Ni5AlP (P4/mmm); DFT (r2SCAN); ε2 at 0.5 eV excluding the intraband (Drude) term 21; ε2 at 0.75 eV excluding the intraband (Drude) term 41; ε2 at 1 eV excluding the intraband (Drude) term 70; ε2 at 1.25 eV excluding the intraband (Drude) term 56; ε2 at 1.5 eV excluding the intraband (Drude) term 44; ε2 at 2 eV excluding the intraband (Drude) term 20
Zr5Si2As2 (Cmce); DFT (r2SCAN); ε2 at 3 eV excluding the intraband (Drude) term 13; ε2 at 5 eV excluding the intraband (Drude) term 11
LaAg4In2 (I4/mmm); DFT (r2SCAN); ε2 at 0.5 eV excluding the intraband (Drude) term 71; ε2 at 0.75 eV excluding the intraband (Drude) term 40; ε2 at 1 eV excluding the intraband (Drude) term 33; ε2 at 1.25 eV excluding the intraband (Drude) term 31; ε2 at 1.5 eV excluding the intraband (Drude) term 29; ε2 at 2 eV excluding the intraband (Drude) term 24
ZnNi2Fe (Cmmm); DFT (r2SCAN); ε2 at 3 eV excluding the intraband (Drude) term 14; ε2 at 5 eV excluding the intraband (Drude) term 6.8
ZrMg2Sc4 (Cmmm); DFT (r2SCAN); ε2 at 0.5 eV excluding the intraband (Drude) term 79; ε2 at 0.75 eV excluding the intraband (Drude) term 61; ε2 at 1 eV excluding the intraband (Drude) term 47; ε2 at 1.25 eV excluding the intraband (Drude) term 32; ε2 at 1.5 eV excluding the intraband (Drude) term 27; ε2 at 2 eV excluding the intraband (Drude) term 14
InAu2Th (Fm-3m); DFT (r2SCAN); ε2 at 0.5 eV excluding the intraband (Drude) term 52; ε2 at 0.75 eV excluding the intraband (Drude) term 47; ε2 at 1 eV excluding the intraband (Drude) term 49; ε2 at 1.25 eV excluding the intraband (Drude) term 24; ε2 at 1.5 eV excluding the intraband (Drude) term 15; ε2 at 2 eV excluding the intraband (Drude) term 7.0
Mg2In8Al (P4/mmm); DFT (r2SCAN); ε2 at 0.5 eV excluding the intraband (Drude) term 158; ε2 at 0.75 eV excluding the intraband (Drude) term 116; ε2 at 1 eV excluding the intraband (Drude) term 69; ε2 at 1.25 eV excluding the intraband (Drude) term 54; ε2 at 1.5 eV excluding the intraband (Drude) term 38; ε2 at 2 eV excluding the intraband (Drude) term 18
Au4Tm (I4/m); DFT (r2SCAN); ε2 at 3 eV excluding the intraband (Drude) term 11; ε2 at 5 eV excluding the intraband (Drude) term 7.4
Sn3In7 (C2/m); DFT (r2SCAN); ε2 at 0.5 eV excluding the intraband (Drude) term 188; ε2 at 0.75 eV excluding the intraband (Drude) term 133; ε2 at 1 eV excluding the intraband (Drude) term 78; ε2 at 1.25 eV excluding the intraband (Drude) term 50; ε2 at 1.5 eV excluding the intraband (Drude) term 38; ε2 at 2 eV excluding the intraband (Drude) term 21
Y8As3PTe3 (R-3m); r2SCAN+rVV10; ε2 at 0.5 eV excluding the intraband (Drude) term 38; ε2 at 0.75 eV excluding the intraband (Drude) term 14; ε2 at 1 eV excluding the intraband (Drude) term 9.1; ε2 at 1.25 eV excluding the intraband (Drude) term 8.1; ε2 at 1.5 eV excluding the intraband (Drude) term 7.5; ε2 at 2 eV excluding the intraband (Drude) term 5.6
BiAg4Pd3 (I4/mmm); DFT (r2SCAN); ε2 at 3 eV excluding the intraband (Drude) term 9.6; ε2 at 5 eV excluding the intraband (Drude) term 4.1
Ga4Pd6Sr (P-6m2); DFT (r2SCAN); ε2 at 3 eV excluding the intraband (Drude) term 11; ε2 at 5 eV excluding the intraband (Drude) term 5.4
ZrAs (R3m); DFT (r2SCAN); ε2 at 3 eV excluding the intraband (Drude) term 16; ε2 at 5 eV excluding the intraband (Drude) term 9.6
Nb2TaC2 (Immm); DFT (r2SCAN); ε2 at 3 eV excluding the intraband (Drude) term 15; ε2 at 5 eV excluding the intraband (Drude) term 11
SnIr4Mg5 (C2/m); DFT (r2SCAN); ε2 at 3 eV excluding the intraband (Drude) term 9.8; ε2 at 5 eV excluding the intraband (Drude) term 7.8
Pd3Ca2As3 (Immm); DFT (r2SCAN); ε2 at 3 eV excluding the intraband (Drude) term 8.9; ε2 at 5 eV excluding the intraband (Drude) term 6.1